First-principles data

Formula & Symmetry & System & Functional & Average C$_{abs}$/V of a small sphere in water (λ = 400–700 nm) [μm² per μm³] & Average C$_{abs}$/V of a small sphere in water (λ = 700–1350 nm) [μm² per μm³] & Imaginary part of the interband dielectric function averaged over 800–2500 nm \\
\hline
Pt$_{8}$Si (platinum silicide) & Cmmm, orthorhombic & wavelength: 633, thickness: 10 & DFT (PBEsol) & 15.3 & 3.0 & 51.2 \\